Calculated properties

We ran HSE06 on Sr2HfO4 (Pbam) and found that its distance from O to its farthest first-shell neighbor is 2.164 Å.
We ran r2SCAN on IrMoO5 (Amm2) (at a pressure of 2 GPa) and found that its distance from O to its farthest first-shell neighbor is 2.061 Å and its change in cell volume is -0.922 %.